evGW0@r2SCAN gives Mg2Zn4Se5Te (No. 156) a computed band gap of 2.18 eV. r²SCAN predicts that ScGaAl (No. 194) has a formation enthalpy of -0.57 eV per atom.